Computed values

Crystal, Symmetry, System, Theory, Binding energy of a single interstitial C atom [eV], ΔV on adding one C atom [Å³], M_tot(host cell + one C atom) − M_tot(host cell) [μ_B]
NiScP, Pnma, point defect C(i), r²SCAN, -2.57, 10.6, 0.00